Within PBEsol, Ba2AlAsO6 (space group Fm-3m) is found to have a lowest zone-centre optic mode frequency (negative when imaginary) of 149.8 cm^-1 and a signed birefringence (nε − nω) of 0.000.
Co₇Pb (space group I4/mmm) was studied in MACE-MPA-0 (machine-learned potential), where its lowest zone-centre optic mode frequency (negative when imaginary) equals 39.81 cm^-1.
Within r2SCAN, CdZn₅SSe₅ (space group Cm) is found to have a lowest zone-centre optic mode frequency (negative when imaginary) of 39.48 cm^-1, a mean electronic dielectric constant ε∞ of 6.184 and a long-wavelength index of refraction (isotropic average) of 2.487.
PtAg₂CuAl₄ (space group P3m1) was studied in r2SCAN, where its lowest zone-centre optic mode frequency (negative when imaginary) equals 27.14 cm^-1.
ordered AlAs₀.₈Sb₀.₂ (space group I4̄) was studied in r2SCAN, where its lowest zone-centre optic mode frequency (negative when imaginary) equals 105.8 cm^-1, its orientation-averaged phonon thermal conductivity at 300 K equals 49.92 W/m-K, its κ_lat ⊥ c at 300 K equals 50.16 W/m-K, its lattice contribution to the c-axis thermal conductivity at 300 K equals 49.45 W/m-K and its Tr(κL)/3 at 300 K with zero isotopic mass variance equals 50.62 W/m-K.
Within PET-OMat-S (machine-learned potential), CsNa₂Sc₃Se₆ (space group Cm) is found to have a lowest zone-centre optic mode frequency (negative when imaginary) of 59.04 cm^-1.
Within PBEsol, Ca₆Si₂O (space group Fm3̄m) is found to have a lowest zone-centre optic mode frequency (negative when imaginary) of -69.18 cm^-1.
ScCu4Au (space group F-43m) (on the lattice of ScNi4Au) was studied in r2SCAN, where its lowest zone-centre optic mode frequency (negative when imaginary) equals 107.9 cm^-1.